Calculations on monoclinic wolframite-type copper(II) tungstate with GW (G₀W₀@r²SCAN) yield a quasiparticle weight at valence top of 0.66 and a quasiparticle weight at conduction bottom of 0.65.